Calculated properties

## 6R-CaGe₂
r²SCAN + spin-orbit coupling results
remark: The undoped crystal's own electrons and holes change the coefficient by 10 μV/K or more up to 10²⁰ per cm³ at 300 K, up to 10²⁰ at 600 K and up to 10²⁰ at 900 K, and the second set's often at heavier doping and lower temperature too. Those values, of which some even have their sign reversed, hang on the overlap, and on giving electrons and holes the same relaxation time. r2SCAN can close a real gap. HSE06 gives these bands no gap
undoped Seebeck coefficient with scattering by density of states (300 K): 48 μV/K
undoped Seebeck coefficient with scattering by density of states (600 K): 71 μV/K
undoped Seebeck coefficient with scattering by density of states (900 K): 64 μV/K

## orthorhombic BaZnZr₂N₄ (Cmcm, orthorhombic)
r²SCAN + spin-orbit coupling results
remark: The undoped crystal's own electrons and holes change the coefficient by 10 μV/K or more up to 10¹⁹ per cm³ at 900 K, and the second set's often at heavier doping and lower temperature too. Those values hang on the gap, and on giving electrons and holes the same relaxation time. r2SCAN usually makes a gap too narrow. HSE06 gives these bands a gap of 1.49 eV
undoped Seebeck coefficient with scattering by density of states (600 K): -756 μV/K
undoped Seebeck coefficient with scattering by density of states (900 K): -520 μV/K

## AgCuZnSnSe4 (I-4)
r²SCAN + spin-orbit coupling results
remark: The undoped crystal's own electrons and holes change the coefficient by 10 μV/K or more up to 10¹⁸ per cm³ at 300 K, up to 10¹⁹ at 600 K and up to 10²⁰ at 900 K, and the second set's often at heavier doping and lower temperature too. Those values, of which some even have their sign reversed, hang on the gap, and on giving electrons and holes the same relaxation time. r2SCAN usually makes a gap too narrow. HSE06 gives these bands a gap of 0.75 eV
undoped Seebeck coefficient with scattering by density of states (300 K): -138 μV/K
undoped Seebeck coefficient with scattering by density of states (600 K): -70 μV/K
undoped Seebeck coefficient with scattering by density of states (900 K): -48 μV/K

## tetragonal MgHfPt₂Sb₂ (I4̄2d, tetragonal)
r²SCAN + spin-orbit coupling results
remark: The undoped crystal's own electrons and holes change the coefficient by 10 μV/K or more up to 10¹⁹ per cm³ at 300 K, up to 10¹⁹ at 600 K and up to 10²⁰ at 900 K, and the second set's often at heavier doping and lower temperature too. Those values hang on the gap, and on giving electrons and holes the same relaxation time. HSE06 gives these bands a gap of 0.07 eV
undoped Seebeck coefficient with scattering by density of states (300 K): -102 μV/K
undoped Seebeck coefficient with scattering by density of states (600 K): -61 μV/K
undoped Seebeck coefficient with scattering by density of states (900 K): -37 μV/K

## monoclinic La₂BiO₅ (P2₁/c, monoclinic)
HSE06 + spin-orbit coupling results
undoped Seebeck coefficient with scattering by density of states (300 K): 34 μV/K
undoped Seebeck coefficient with scattering by density of states (600 K): 27 μV/K
undoped Seebeck coefficient with scattering by density of states (900 K): 14 μV/K

## orthorhombic LiSr₂NH₂ (Pnma, orthorhombic)
r²SCAN + spin-orbit coupling results
remark: The holes are so heavy that they may hop rather than move in bands, which the calculation assumes
undoped Seebeck coefficient with scattering by density of states (900 K): -997 μV/K

## orthorhombic SnO (Pmn2₁, orthorhombic)
r²SCAN + spin-orbit coupling results
undoped Seebeck coefficient with scattering by density of states (900 K): -784 μV/K

## monoclinic Ag₂ZnSnTeS₃ (Cm, monoclinic)
r²SCAN + spin-orbit coupling results
remark: The undoped crystal's own electrons and holes change the coefficient by 10 μV/K or more up to 10¹⁹ per cm³ at 600 K and up to 10²⁰ at 900 K, and the second set's often at heavier doping and lower temperature too. Those values, of which some even have their sign reversed, hang on the gap, and on giving electrons and holes the same relaxation time. r2SCAN usually makes a gap too narrow. HSE06 gives these bands a gap of 0.89 eV
undoped Seebeck coefficient with scattering by density of states (300 K): -560 μV/K
undoped Seebeck coefficient with scattering by density of states (600 K): -256 μV/K
undoped Seebeck coefficient with scattering by density of states (900 K): -166 μV/K

## PtSe (P42/mmc)
HSE06 + spin-orbit coupling results
undoped Seebeck coefficient with scattering by density of states (600 K): -600 μV/K
undoped Seebeck coefficient with scattering by density of states (900 K): -461 μV/K

## orthorhombic Mg₃WN₃ (Cmcm, orthorhombic)
r²SCAN + spin-orbit coupling results
remark: The undoped crystal's own electrons and holes change the coefficient by 10 μV/K or more up to 10²⁰ per cm³ at 300 K, up to 10²⁰ at 600 K and up to 10²¹ at 900 K, and the second set's often at heavier doping and lower temperature too. Those values, of which some even have their sign reversed, hang on the overlap, and on giving electrons and holes the same relaxation time. r2SCAN can close a real gap
undoped Seebeck coefficient with scattering by density of states (300 K): -2 μV/K
undoped Seebeck coefficient with scattering by density of states (600 K): -7 μV/K
undoped Seebeck coefficient with scattering by density of states (900 K): -10 μV/K

## BaMgSnSb2 (Cmc21)
r²SCAN + spin-orbit coupling results
remark: The undoped crystal's own electrons and holes change the coefficient by 10 μV/K or more up to 10²¹ per cm³ at 300 K, up to 10²¹ at 600 K and up to 10²¹ at 900 K, and the second set's often at heavier doping and lower temperature too. Those values, of which some even have their sign reversed, hang on the overlap, and on giving electrons and holes the same relaxation time. r2SCAN can close a real gap. HSE06 gives these bands no gap
undoped Seebeck coefficient with scattering by density of states (300 K): -11 μV/K
undoped Seebeck coefficient with scattering by density of states (600 K): -24 μV/K
undoped Seebeck coefficient with scattering by density of states (900 K): -33 μV/K

## SrCaMgSbP (Cmc21)
r²SCAN + spin-orbit coupling results
remark: The undoped crystal's own electrons and holes change the coefficient by 10 μV/K or more up to 10¹⁸ per cm³ at 900 K, and the second set's often at heavier doping and lower temperature too. Those values hang on the gap, and on giving electrons and holes the same relaxation time. r2SCAN usually makes a gap too narrow. HSE06 gives these bands a gap of 1.39 eV
undoped Seebeck coefficient with scattering by density of states (600 K): -718 μV/K
undoped Seebeck coefficient with scattering by density of states (900 K): -498 μV/K

## Ga5As3S3 (Pmm2)
HSE06 + spin-orbit coupling results
undoped Seebeck coefficient with scattering by density of states (900 K): -661 μV/K

## orthorhombic K₂CuNbSe₄ (Fddd, orthorhombic)
r²SCAN + spin-orbit coupling results
undoped Seebeck coefficient with scattering by density of states (900 K): -245 μV/K

## hexagonal CaIn₂ (P6₃/mmc, hexagonal)
HSE06 + spin-orbit coupling results
undoped Seebeck coefficient with scattering by density of states (300 K): 2 μV/K
undoped Seebeck coefficient with scattering by density of states (600 K): 0 μV/K
undoped Seebeck coefficient with scattering by density of states (900 K): -2 μV/K

## Rb3OBr (Pm-3m)
r²SCAN + spin-orbit coupling results
remark: The undoped crystal's own electrons and holes change the coefficient by 10 μV/K or more up to 10¹⁸ per cm³ at 600 K and up to 10¹⁹ at 900 K, and the second set's often at heavier doping and lower temperature too. Those values, of which some even have their sign reversed, hang on the gap, and on giving electrons and holes the same relaxation time. r2SCAN usually makes a gap too narrow. HSE06 gives these bands a gap of 1.61 eV
undoped Seebeck coefficient with scattering by density of states (600 K): -676 μV/K
undoped Seebeck coefficient with scattering by density of states (900 K): -444 μV/K

## rhombohedral Sc₂SiS (R3̄m, rhombohedral)
r²SCAN + spin-orbit coupling results
remark: The undoped crystal's own electrons and holes change the coefficient by 10 μV/K or more up to 10²¹ per cm³ at 300 K, up to 10²¹ at 600 K and up to 10²¹ at 900 K, and the second set's often at heavier doping and lower temperature too. Those values, of which some even have their sign reversed, hang on the overlap, and on giving electrons and holes the same relaxation time. r2SCAN can close a real gap. HSE06 gives these bands no gap
undoped Seebeck coefficient with scattering by density of states (300 K): -13 μV/K
undoped Seebeck coefficient with scattering by density of states (600 K): -27 μV/K
undoped Seebeck coefficient with scattering by density of states (900 K): -36 μV/K

## trigonal SrIr₂P₂ (P3₂21, trigonal)
HSE06 + spin-orbit coupling results
undoped Seebeck coefficient with scattering by density of states (300 K): -180 μV/K
undoped Seebeck coefficient with scattering by density of states (600 K): -109 μV/K
undoped Seebeck coefficient with scattering by density of states (900 K): -90 μV/K

## Zr2Pt2AlSb (I-42d)
r²SCAN + spin-orbit coupling results
remark: The undoped crystal's own electrons and holes change the coefficient by 10 μV/K or more up to 10¹⁸ per cm³ at 900 K, and the second set's often at heavier doping and lower temperature too. Those values hang on the gap, and on giving electrons and holes the same relaxation time. HSE06 gives these bands a gap of 1.33 eV
undoped Seebeck coefficient with scattering by density of states (600 K): -486 μV/K
undoped Seebeck coefficient with scattering by density of states (900 K): -375 μV/K

## hexagonal CdTe (P6₄22, hexagonal)
HSE06 + spin-orbit coupling results
undoped Seebeck coefficient with scattering by density of states (600 K): -667 μV/K
undoped Seebeck coefficient with scattering by density of states (900 K): -440 μV/K

## half-Heusler NdPdBi
r²SCAN + spin-orbit coupling results
remark: The undoped crystal's own electrons and holes change the coefficient by 10 μV/K or more up to 10¹⁹ per cm³ at 300 K, up to 10¹⁹ at 600 K and up to 10²⁰ at 900 K, and the second set's often at heavier doping and lower temperature too. Those values, of which some even have their sign reversed, hang on the gap, and on giving electrons and holes the same relaxation time. In the DFT code and without spin-orbit coupling, HSE06 gives these bands a gap of 0.35 eV
undoped Seebeck coefficient with scattering by density of states (300 K): 222 μV/K
undoped Seebeck coefficient with scattering by density of states (600 K): 135 μV/K
undoped Seebeck coefficient with scattering by density of states (900 K): 101 μV/K

## monoclinic AgMg₂InSe₄ (Cm, monoclinic)
r²SCAN + spin-orbit coupling results
remark: The undoped crystal's own electrons and holes change the coefficient by 10 μV/K or more up to 10¹⁸ per cm³ at 600 K and up to 10¹⁹ at 900 K, and the second set's often at heavier doping and lower temperature too. Those values, of which some even have their sign reversed, hang on the gap, and on giving electrons and holes the same relaxation time. r2SCAN usually makes a gap too narrow. HSE06 gives these bands a gap of 1.15 eV
undoped Seebeck coefficient with scattering by density of states (600 K): -489 μV/K
undoped Seebeck coefficient with scattering by density of states (900 K): -323 μV/K

## MgCdTeSe (I212121)
r²SCAN + spin-orbit coupling results
undoped Seebeck coefficient with scattering by density of states (900 K): -919 μV/K

## orthorhombic AgInSe₂
r²SCAN + spin-orbit coupling results
remark: The undoped crystal's own electrons and holes change the coefficient by 10 μV/K or more up to 10¹⁸ per cm³ at 600 K and up to 10¹⁹ at 900 K, and the second set's often at heavier doping and lower temperature too. Those values, of which some even have their sign reversed, hang on the gap, and on giving electrons and holes the same relaxation time. r2SCAN usually makes a gap too narrow. HSE06 gives these bands a gap of 0.99 eV
undoped Seebeck coefficient with scattering by density of states (300 K): -786 μV/K
undoped Seebeck coefficient with scattering by density of states (600 K): -377 μV/K
undoped Seebeck coefficient with scattering by density of states (900 K): -239 μV/K